Simulation summary

We ran r2SCAN meta-GGA on ZrSn2 (space group Cmcm) and found that its magnetic moment is 0.00 μB/formula unit. We ran r2SCAN meta-GGA on Ba7Sr (space group Im-3m) and found that its magnetic moment is 0.00 μB/formula unit. When CoNiAl2 (space group No. 123) is calculated with r2SCAN meta-GGA, the magnetic moment is 0.73 μB/formula unit. When TcCo3 (space group No. 194) is calculated with r2SCAN meta-GGA, the magnetic moment is 0.00 μB/formula unit. When Zr4PdGe (space group No. 124) is calculated with r2SCAN meta-GGA, the magnetic moment is 0.00 μB/formula unit. When natrochalcite-type NaCo2Mo2O10H3 is calculated with r2SCAN+U, the magnetic moment is 0.00 μB/formula unit. We ran r2SCAN meta-GGA on NiHg (space group No. 221) and found that its magnetic moment is 0.00 μB/formula unit. We ran vdW-DF2 on SmSeF (space group No. 129) (remark: another spin order may be lower) and found that its magnetic moment is 5.07 μB/formula unit. When LuVCd (space group No. 42) is calculated with revPBE, the magnetic moment is 0.00 μB/formula unit. When Ag2MnGeTe4 (space group I-42m) is calculated with DFT (PBEsol) (remark: not the ground state), the magnetic moment is 4.73 μB/formula unit. When NH4CuPO4·H2O (space group Pmn21) is calculated with r2SCAN+rVV10, the magnetic moment is 1.00 μB/formula unit. We ran DFT-LDA on CrGeAl2 (space group No. 139) and found that its magnetic moment is 0.00 μB/formula unit. When Pt2Pd3Ge2V3 (space group No. 156) is calculated with DFT (PBEsol) (remark: another spin order may be lower), the magnetic moment is 2.08 μB/formula unit. When SrCuSb2 (space group No. 129) is calculated with r2SCAN meta-GGA, the magnetic moment is 0.00 μB/formula unit. We ran DFT (PBE) on CdCu3O4 (space group No. 156) (remark: another spin order may be lower) and found that its magnetic moment is 1.22 μB/formula unit. We ran DFT (PBEsol) on NpCuNO (space group P4/nmm) (remark: another spin order may be lower) and found that its magnetic moment is 3.00 μB/formula unit. We ran DFT-LDA on MnSeO3 (manganese(II) selenite) (space group No. 62) (remark: not the ground state) and found that its magnetic moment is 5.0 μB/formula unit. We ran r2SCAN+rVV10 on TaNbN2Cl2 (space group No. 25) and found that its magnetic moment is 0.00 μB/formula unit. When Ag2CdGeSe4 (space group No. 111) is calculated with r2SCAN+rVV10, the magnetic moment is 0.00 μB/formula unit. We ran r2SCAN meta-GGA on Fe2Co7Si3 (space group No. 71) and found that its magnetic moment is 15.04 μB/formula unit. When Ba2PdTiO6 (space group No. 225) is calculated with r2SCAN meta-GGA, the magnetic moment is 0.00 μB/formula unit. We ran r2SCAN+U on AgVF5 (space group C2/c) and found that its magnetic moment is 0.00 μB/formula unit. We ran r2SCAN meta-GGA on Y3Ni2Ga7 (space group No. 65) and found that its magnetic moment is 0.00 μB/formula unit. When PmScSiO5 (space group P212121) is calculated with r2SCAN meta-GGA (remark: 4f moments left out), the magnetic moment is 0.00 μB/formula unit. When Ta3W13 (space group No. 38) is calculated with r2SCAN meta-GGA, the magnetic moment is 0.00 μB/formula unit. When ScHfSb (space group No. 129) is calculated with r2SCAN meta-GGA, the magnetic moment is 0.00 μB/formula unit. We ran r2SCAN+rVV10 on RhVS4 (space group No. 1) and found that its magnetic moment is 0.00 μB/formula unit. We ran PBE0 on CdMn3Se4 (space group No. 156) (remark: another spin order may be lower) and found that its magnetic moment is 15.00 μB/formula unit. We ran r2SCAN+rVV10 on K2AgI (space group No. 166) and found that its magnetic moment is 0.00 μB/formula unit. We ran BLYP on VCuCl2F (space group No. 12) and found that its magnetic moment is 0.00 μB/formula unit. When LaCo (space group No. 194) is calculated with DFT-LDA (remark: doubtful: the run may have ended in a false, metastable or unconverged electronic or spin state), the magnetic moment is 0.00 μB/formula unit. We ran r2SCAN+rVV10 on C40 VSi2 (space group P6422) and found that its magnetic moment is 0.19 μB/formula unit.